Within r2SCAN+U, Sr4MnSn3O12 (Im-3m) is found to have a sizes of spin moments (with spin-orbit coupling, Mn) of 2.65 μB.
Pd12In3Ge (P4/mmm) was studied in r2SCAN, where its states at the Fermi level per eV per atom of its element (Pd 4d) equals 0.69, its states at the Fermi level per eV per atom of its element (In 5s) equals 0.19, its states at the Fermi level per eV per atom of its element (In 5p) equals 0.17, its states at the Fermi level per eV per atom of its element (Ge 4s) equals 0.060 and its states at the Fermi level per eV per atom of its element (Ge 4p) equals 0.19.
Within r2SCAN+U, K4NaNp3O12 (I4/mmm) is found to have a nearest neighbours (Np–O) of 1.87 Å, a nearest neighbours (Na–O) of 2.41 Å and a nearest neighbours (K–O) of 3.03 Å.
MgMnSn (Pnma) was studied in r2SCAN, where its field gradient Vzz (Mg) equals -0.49 ×10²¹ V/m², its field gradient's asymmetry (Mg) equals 0.64, its quadrupole coupling size (Mg) equals 2.37 MHz, its highest NQR line (Mg) equals 0.664 MHz, its field gradient Vzz (Mn) equals -1.19 ×10²¹ V/m² and its field gradient's asymmetry (Mn) equals 0.84.
VCo5Pt6 (Immm) was studied in r2SCAN, where its volume equals 13.5 Å³ per atom.
Si substituting for Al (next to 2 Al) in Y3CuAl3 (P-1) (1 in 12) was studied in LDA, where its density of states within about 0.4 eV of the Fermi level equals 0.832 states/eV per atom.
A Ga-on-Cu antisite defect in Cu3Ga3Te4Se2 (C2) (Wyck. 4c, x/a = 0.04, y/b = 0, z/c = 0.29) was studied in HSE06 (remark: further charges may be stable), where its transition level above valence band (+2/0) equals 0.70 eV and its transition level below conduction band (+2/0) equals 0.61 eV.
Within r2SCAN, SrAg2GeS4 (I222) is found to have a mean phonon frequency (Ag) of 74 cm-1, a mean phonon frequency (Sr) of 85 cm-1, a mean phonon frequency (Ge) of 210 cm-1 and a mean phonon frequency (S) of 232 cm-1.
Within r2SCAN, YSc2Ga9 (P4/mmm) is found to have an electrons per atom (filled shells, Ga 4p) of 2.0 and a band centre from the Fermi level (filled shells, Ga 4p) of -3.66 eV.
Within r2SCAN with HSE06's shift, glassy Si–B–Ca–O (17.4 at.% Si, 14 at.% B, 6.4 at.% Ca and 62.2 at.% O) (remark: a learned potential made the glass) is found to have a calculated Tauc gap of 7.201 eV and a refractive index at 633 nm of 1.532.
Within r2SCAN, the Ba2Ag3AlSn4(001) surface (P-4m2) (terminated by a half layer of Ba over Ag) is found to have a work function of 1.69 eV.
Within r2SCAN, CaHfPt2 (P4/mmm) (remark: metallic, and in good metals electrons carry most of the heat) is found to have an electronic thermal conductivity by Wiedemann Franz at 300 K of 51 W/(m K), a bulk over shear modulus of 2.48, a longitudinal sound speed of 3.61 km/s, a transverse sound speed of 1.85 km/s, a mean sound speed of 2.07 km/s, a Debye temperature of 227 K and a minimum lattice thermal conductivity of 0.55 W/(m K).
Within r2SCAN, a random alloy of Ti2.5Zr2.5Ge3 (P63/mcm) is found to have an energy of formation of -0.77 eV per atom.
PbSn2HgTe4 (Cmmm) was studied in rSCAN, where its density of states within about 0.2 eV of the Fermi level equals 0.184 states/eV per atom.
Within r2SCAN, Sr6AmO8 (Fm-3m) is found to have an other spins edge below the valence band top of 1.66 eV and an other spins edge above the conduction band bottom of 1.71 eV.
ordered In0.5Ga0.5Ni (P4/mmm) was studied in r2SCAN+rVV10, where its volume equals 13.4 Å³ per atom.